PBEsol predicts that CuPS$_{3}$ (P4$_{2}$/mnm) (uniaxial strain ε = +2.4% along [001]) has an E(ε) − E(0) of 2.107 meV per atom and a stress along the uniaxial loading direction (positive for tension) of 1.417 GPa.
EAM (force field) predicts that Co$_{3}$CuNi$_{4}$ (Cm) (under biaxial strain of +3% in the (001) plane, other dimensions fixed) has an E(ε) − E(0) of 22.89 meV per atom and a mean in-plane stress σ$_{∥}$ (positive = tensile) of 9.865 GPa.
PBEsol predicts that Al$_{2}$GaN$_{2}$P (Cm) (under biaxial strain of +2.4% in the (100) plane, other dimensions fixed) has an E(ε) − E(0) of 15.12 meV per atom and a mean in-plane stress σ$_{∥}$ (positive = tensile) of 7.264 GPa.
MACE-MPA-0 (machine-learned potential) predicts that Co$_{3}$MoSi$_{4}$ (R3) ((10-10) in-plane biaxial strain of +1.5%) has an E(ε) − E(0) of 6.025 meV per atom and a mean in-plane stress σ$_{∥}$ (positive = tensile) of 5.324 GPa.
r2SCAN+D3(BJ) gives Al$_{4}$Ga$_{4}$Se$_{7}$Te (P3m1) (under biaxial strain of +1.5% in the (0001) plane, other dimensions fixed) an E(ε) − E(0) of 4.179 meV per atom and a mean in-plane stress σ$_{∥}$ (positive = tensile) of 1.786 GPa.
r2SCAN gives Hf$_{2}$N$_{2}$Se (P6$_{3}$/mmc) ((0001) in-plane biaxial strain of +0.75%) an E(ε) − E(0) of 1.857 meV per atom and a mean in-plane stress σ$_{∥}$ (positive = tensile) of 2.624 GPa.
PBEsol gives GeMg$_{2}$O$_{6}$Si (Cc) (uniaxial strain ε = -2.4% along [001]) an E(ε) − E(0) of 4.161 meV per atom and a stress along the uniaxial loading direction (positive for tension) of -4.939 GPa.
optPBE-vdW predicts that cubic CaO$_{3}$Si perovskite ((110) in-plane biaxial strain of +3%) has an E(ε) − E(0) of 24.44 meV per atom and a mean in-plane stress σ$_{∥}$ (positive = tensile) of 13.51 GPa.